Within r2SCAN meta-GGA, cubic Be3Cd4Si3O12Te (P-43n, #218) is found to have a volume of 13.8 Å³/atom.

Within r2SCAN+rVV10, triclinic C11H12Cl2 (P-1, #2) is found to have a nearest neighbours (C–H) of 1.08 Å, a nearest neighbours (C–C) of 1.46 Å and a nearest neighbours (C–Cl) of 1.77 Å.

HgO (P3221) (+1.5% biaxial strain in the (10-10) plane, other dimensions held) was studied in vdW-DF-C09 (remark: doubtful), where its hole mass (harmonic mean over directions) equals 1.219 m_e.

Within DFT (PBEsol), AgGa3As2Se2 (P-4m2) is found to have an elastic constant C44 of 31.32 GPa, a Poisson's ratio (Hill average) of 0.314, a longitudinal speed of sound in a polycrystal of 4.253 km/s, a transverse speed of sound in a polycrystal of 2.214 km/s and an elastic Debye temperature of 257.3 K.

An O vacancy in trigonal GaGeO3 (P-31m, #162) was studied in r2SCAN with HSE06 band edges, where its emission width at 300 K (electron capture at charge +1) equals 0.63 eV.

an α-Al(100)/orthorhombic Nb5B6(010) stack was studied in r2SCAN+rVV10, where its work of separation equals 4.09 J/m², its shortest distance across equals 2.51 Å and its contact potential equals 0.398 eV.

Within SevenNet-0 (machine-learned potential), trigonal Ga2Al2P3As (P3m1, #156) is found to have a volume of 21.5 Å³/atom.

Within r2SCAN+rVV10, monolayer GeS on Nb2CS2 is found to have a unrelaxed work of separation of 0.333 J/m², a spacing of 3.11 Å, a work function of the contact of 5.78 eV and a change of vacuum level on adding the sheet of -0.457 eV.

Within r2SCAN + SOC, p-type transport in tetragonal Au2CaO4 (I41/a, #88) is found to have a Seebeck coefficient at 600 K (doping 1e+18 per cm³) of 784 μV/K, a Seebeck coefficient at 600 K (doping 1e+19 per cm³) of 587 μV/K, a Seebeck coefficient at 600 K (doping 1e+20 per cm³) of 392 μV/K and a Seebeck coefficient at 600 K (doping 1e+21 per cm³) of 221 μV/K.

Within mTASK, hexagonal SnNaAs (P63mc, #186) is found to have a hole mass (harmonic mean over directions) of 0.455 m_e.

orthorhombic Sr5Si2As6 (Pbam, #55) was studied in r2SCAN+rVV10, where its electron density of states mass equals 0.25 m_e, its effective density of conduction states at 300 K equals 3.2e+18 per cm³, its distance to the next conduction band equals 0.18 eV, its hole mass equals 0.52 m_e, its hole density of states mass equals 2.4 m_e and its effective density of valence states at 300 K equals 9.5e+19 per cm³.

orthorhombic Pd5SrGe3 (Cmcm, #63) was studied in r2SCAN meta-GGA, where its field gradient Vzz (Sr) equals 0.96 ×10²¹ V/m², its field gradient's asymmetry (Sr) equals 0.65, its quadrupole coupling size (Sr) equals 7.10 MHz and its highest NQR line (Sr) equals 1.14 MHz.

monoclinic ZrHfMg2N4 (P2/m, #10) (-1% isotropic strain within the (001) plane) was studied in HSE06 hybrid DFT, where its calculated band gap equals 2.04 eV.

hexagonal NbTiGeC (P-6m2, #187) was studied in r2SCAN meta-GGA, where its plasma frequency equals 4.80 eV, its rms Fermi velocity equals 4.35 ×10⁵ m/s, its resistivity times mean free path equals 11.0 ×10⁻¹⁶ Ω m², its lowest plasma frequency equals 3.55 eV, its highest plasma frequency equals 5.32 eV and its resistivity times mean free path along best axis equals 9.05 ×10⁻¹⁶ Ω m².

NiAl (C2/m) was studied in r2SCAN meta-GGA, where its mean Bader basin volume (Ni) equals 18.5 Å³ and its mean Bader basin volume (Al) equals 6.7 Å³.

Within DFT (PBEsol), orthorhombic Ga3Rh6Zr2Hf (Immm, #71) (P = 7.5 GPa) (remark: without LO-TO splitting) is found to have a highest zone-center phonon frequency of 240 cm-1.

Ag3AlS4 (Amm2) was studied in r2SCAN-L, where its density of states within about 0.4 eV of the Fermi level equals 0.576 states/eV per atom.

orthorhombic Cd3SSeTe (Imm2, #44) was studied in PET-OMat-S (machine-learned potential), where its volume equals 30.6 Å³/atom.

Within r2SCAN meta-GGA, CsCl-type TlNd is found to have a highest mode slope of 3.4 cm-1/GPa, a highest mode Gruneisen parameter of 2.60, a least Gruneisen parameter of modes from 50 cm-1 of 2.6 and a bulk modulus of 57 GPa.

A substitutional As impurity at the P site in tetragonal CdP2 (I4122, #98) (Δμ at the growth limit of lowest defect ΔHf) was studied in r2SCAN with HSE06 band edges, where its formation energy with Fermi level at valence band top (charge 0) equals 0.11 eV.

Ti3V3C (Fd-3m) was studied in r2SCAN meta-GGA, where its magnetisation equals 0.081 T and its spin polarisation at Fermi level equals -11 %.

Within r2SCAN+rVV10, orthorhombic NiSc2S(010) (Cmcm, #63) (spin polarisation off) is found to have a work function of 3.37 eV.

Within Boltzmann equation in PET-OMat, on a structure that the potential relaxed and DFT didn't, RbNaW6Br3Cl11 (R3) (temperature: 300) is found to have a mean width of the phonons, as a share of their frequency, at 300 K by the Boltzmann equation in a learned potential of 13.36 %.

Within r2SCAN meta-GGA, monoclinic CoLi3H6 (C2/m, #12) is found to have a formation energy of -0.36 eV/atom.

Within r2SCAN+U+rVV10, Ca3Cu2O4Br2 (I4/mmm) is found to have a net magnetic moment of 0.00 μB/atom.

Within r2SCAN meta-GGA, Ga2AlCrS6 (C2/c) (at 300 K) is found to have a frequency below which heat is carried (50%) of 51 cm-1 and a frequency below which heat is carried (90%) of 103 cm-1.

Within r2SCAN+rVV10, P6422 TaSi2(10-10) on Fm-3m SrTe(100) (remark: this method failed a lab check: work of separation) is found to have a work of separation of 1.27 J/m².

Within r2SCAN with HSE06 band edges, Al on the N site in monoclinic AlCa3N3 (P21/c, #14) (4e site, x = 0.34, y = 0.07, z = 0.68, in the growth limit that most favours the defect) is found to have a formation energy with Fermi level at valence band top (charge +4) of -1.23 eV, a formation energy with Fermi level at valence band top (charge +3) of 0.33 eV, a formation energy with Fermi level at valence band top (charge +2) of 2.59 eV, a formation energy with Fermi level at valence band top (charge +1) of 4.76 eV, a formation energy with Fermi level at valence band top (charge -1) of 9.60 eV and a formation energy with Fermi level at valence band top (charge -2) of 12.54 eV.

Within HSEsol, the (11-20) surface of MgV4GaC2 (P-6m2) (5.8 Å film) is found to have a density of states within about 0.2 eV of the Fermi level of 0.382 states/eV per atom.

Within r2SCAN meta-GGA, tetragonal In5Pd5Ni10N3(001) (P4/mmm, #123) (spin polarisation off) is found to have a surface energy of 1.27 J/m2.

Within r2SCAN meta-GGA, Y2TaRh4Ge3 (P-4m2) is found to have a permittivity at 633 nm (ε1) of 3.4 and a permittivity at 633 nm (ε2) of 17.

monoclinic AuIr2Mg8(201) (C2/m, #12) (top layer Mg, then Mg and Mg) was studied in r2SCAN meta-GGA, where its outer atoms move out from slab middle (Mg) equals -0.11 Å.